DFT results

## trigonal Sc2Se3 in P-31c, #163
r2SCAN meta-GGA results
electron DOS effective mass: 2.9 m_0
effective density of states in the conduction band at 300 K: 1.2e+20 cm⁻³
energy distance from the lowest conduction band to the next: 0.00 eV
effective mass (holes): 0.50 m_0
hole density-of-states effective mass: 0.87 m_0
300 K effective density of valence-band states NV: 2e+19 cm⁻³

## Ni4Zn3Sn in I4/mmm
r2SCAN meta-GGA results
density of states at the Fermi level with spin-orbit coupling: 0.59 per eV per atom

## LaInSe2 in Amm2
r2SCAN+rVV10 shifted to the HSE06 gap results
calculated blueshift of the absorption onset from the bandgap: 0.47 eV
direct absorption edge (α = 10 μm⁻¹): 1.28 eV
optical absorption coefficient for vertical transitions at a wavelength of 589 nm: 50 per μm
theoretical maximum power conversion efficiency of a 0.5 μm thick solar cell from direct absorption: 4.4 %

## Pd3CuAu2 in Cmmm
r2SCAN meta-GGA results
ε1 at 633 nm: -9.0
ε2 at 633 nm: 16

## trigonal Nb3TeI7 in P3m1, #156
r2SCAN meta-GGA results
r2SCAN high-frequency relative permittivity: 8.49

## cubic Cu7Si in Fm-3m, #225, ε_[110] = +1%, uniaxial
PET-OMAD-S (machine-learned potential) results
lowest ω_opt(Γ) (< 0 if imaginary): 85.09 cm^-1

## monoclinic Mn5FeO12 in C2/m, #12
r2SCAN+U+rVV10 results
magnetic moment: 0.94 Bohr magnetons per atom

## hexagonal Fe7Co in P-6m2, #187, (11-20) surface, 3.6 Å thick film
r2SCAN meta-GGA results
remark: doubtful: the cells may differ in a second way, such as a distortion that only some of them made, so their differences needn't come from the stated change
vacuum work function: 3.79 eV

## BaB2Se6(001) (Cmce) deposited on Si3N4(10-10) (P6_3/m)
r2SCAN+rVV10 results
W_sep: 0.62 J/m²
shortest interatomic distance across the interface: 2.42 Å
interfacial dipole shift: -0.62 eV

## trigonal Y2CuAl3 in P3m1, #156
r2SCAN meta-GGA results
perceptual lightness L*: 76
a* value: 5
CIELAB b*: 10
CIE 1976 a,b chroma: 11

## Cs3SrCd2Br9 in P-3m1
HSE06 hybrid DFT results
calculated Eg: 3.37 eV

## tetragonal SrNiGa3 in I4mm, #107
r2SCAN meta-GGA results
elastic stiffness C11: 126 GPa
elastic stiffness C12: 23.1 GPa
elastic stiffness C13: 59.1 GPa
elastic stiffness C33: 119 GPa
elastic stiffness C44: 42.5 GPa
elastic stiffness C66: 30.7 GPa

## cubic KBaSb in F-43m, #216
r2SCAN+D4 results
remark: doubtful
hole conductivity effective mass (directional harmonic mean): 1.177 m_0

## orthorhombic Au6Mn5 in Immm, #71, at 8 GPa
DFT (PBEsol) results
average volume per atom: 15.2 Å^3/atom

## rhombohedral Bi2Te3
r2SCAN with spin–orbit coupling results
remark: The undoped crystal's own electrons and holes change the coefficient by 10 μV/K or more up to 10¹⁹ per cm³ at 300 K, up to 10²⁰ at 600 K and up to 10²⁰ at 900 K, and the second set's often at heavier doping and lower temperature too. Those values hang on the gap, and on giving electrons and holes the same relaxation time. r2SCAN usually makes a gap too narrow. HSE06 gives these bands a gap of 0.09 eV
intrinsic a-axis thermopower at 600 K: -9 μV K⁻¹
intrinsic c-axis thermopower at 300 K: 256 μV K⁻¹
intrinsic c-axis thermopower at 600 K: 204 μV K⁻¹
intrinsic c-axis thermopower at 900 K: 171 μV K⁻¹

## tetragonal WRuCu2 in I4/mmm, #139
MACE-MPA-0 (machine-learned potential) results
lowest ω_opt(Γ) (< 0 if imaginary): 117.9 cm^-1